At the LAK level, NiAs-type ScTe (+1% uniaxial deformation along [1-100]) (remark: doubtful) shows a mean Fermi velocity of 3.011 10⁵ m/s. At the r2SCAN meta-GGA level, ordered YIn0.5Al0.5 [Amm2] (using the Y2InSn cell parameters) (remark: doubtful) shows a mean Fermi velocity of 2.905 10⁵ m/s.